First-principles data

P63mc CdSe(10-10) on Fm-3m LaP(100) was studied in r2SCAN+rVV10, where its work of separation equals 0.73 J m-2, its minimum atom–atom distance between film and substrate equals 2.59 Å and its interfacial dipole shift equals 1.28 eV.
Within r2SCAN meta-GGA, Sn-119 Mossbauer data on YNiSn (space group P$\bar{6}$2m) is found to have a Sn Mössbauer shift δ (w.r.t. CaSnO$_3$ or SnO$_2$) of 1.66 mm/s, a ΔE$_Q$(Sn) of -0.76 mm/s, a main component V$_{zz}$ of the EFG tensor at Sn of 8.82 ×10²¹ V/m² and an asymmetry parameter η of the Sn EFG tensor of 0.45.
Within PET-OMat-S (machine-learned potential), D019 WCo$_3$ (biaxially strained by -1% in the (0001) plane) is found to have a lowest zone-center optical phonon frequency (negative if imaginary) of 112.0 cm⁻¹.
Within r2SCAN+rVV10, Sb$_4$Se$_3$S$_3$ (space group P2$_1$/m) is found to have an E_above_hull of 1 meV/atom, a cohesive energy E$_c$ of 3.15 eV atom⁻¹, a ρ$_{calc}$ of 5.16 g cm⁻³ and an E$_{form}$ (SOC) of -0.293 eV atom⁻¹.
Zr$_5$TaSiC$_3$ (space group P3m1) (keeping the Ti$_5$TaSiC$_3$ lattice) was studied in DFT (PBEsol), where its optical reflectivity at a wavelength of 589 nm equals 51.46 %, its refractive index at 589 nm equals 3.631, its 589 nm extinction coefficient equals 2.911, its refractive index at 193 nm equals 1.662 and its 193 nm extinction coefficient equals 2.264.
Within r2SCAN+U shifted to the HSE06 gap, Sr2FeAuO6 (space group C2/m) is found to have a refractive index at 589 nm for light polarized at 25° to a of 3.23, a refractive index for 589 nm light polarised parallel to the b-axis of 3.27 and a n at 589 nm along the indicatrix axis 10° from the crystallographic c axis of 3.33.
Within HSE06 hybrid DFT, Ti on Al's site next to interstitial H in α-Al2O3 (space group R-3c) is found to have a binding energy (Ti$_\text{Al}^{1+}$ + H$_\text{i}^{1+}$ → (Ti$_\text{Al}$-H$_\text{i}$)$^{2+}$, isolated defects minus complex) of -0.40 eV, a binding energy (Ti$_\text{Al}^{0}$ + H$_\text{i}^{1+}$ → (Ti$_\text{Al}$-H$_\text{i}$)$^{1+}$, isolated defects minus complex) of 0.12 eV, a binding energy (Ti$_\text{Al}^{0}$ + H$_\text{i}^{0}$ → (Ti$_\text{Al}$-H$_\text{i}$)$^{0}$, isolated defects minus complex) of 2.01 eV, a binding energy (Ti$_\text{Al}^{0}$ + H$_\text{i}^{1-}$ → (Ti$_\text{Al}$-H$_\text{i}$)$^{1-}$, isolated defects minus complex) of 1.35 eV and a binding energy (Ti$_\text{Al}^{1-}$ + H$_\text{i}^{1-}$ → (Ti$_\text{Al}$-H$_\text{i}$)$^{2-}$, isolated defects minus complex) of 0.45 eV.
Within r2SCAN meta-GGA, Sc$_8$Ga$_2$Bi (space group C2/m) is found to have a (ρλ)_max (worst transport axis) of 69.3 ×10⁻¹⁶ Ω m².
K2Co(HPO3)2·2H2O (space group C2/m) was studied in r2SCAN+U, where its splitting between the top valence band and the next same-spin band equals 0.07 eV.
Ga$_4$SbAs$_3$ (space group Cmc2$_1$) was studied in PET-OMat-S+D3(BJ) (machine-learned potential), where its ΔH$_f$ equals -0.22 eV atom⁻¹.
Within MACE-MPA-0 (machine-learned potential), Al$_4$AsSb$_3$ (space group P3m1) is found to have a ΔH$_f$ of -0.22 eV atom⁻¹.
Within r2SCAN meta-GGA, Ti2Rh (space group I4/mmm) is found to have a ħΩ_p of 4.0 eV, a ⟨v_F²⟩^(1/2) of 0.49 ×10⁶ m/s, a N(E$_F$) for both spins of 0.40 per eV per atom, an Eliashberg coupling constant λ of 0.16, a transport electron-phonon coupling constant of 0.15 and a phonon energy at which the cumulative transport electron-phonon coupling reaches half its total of 27 meV.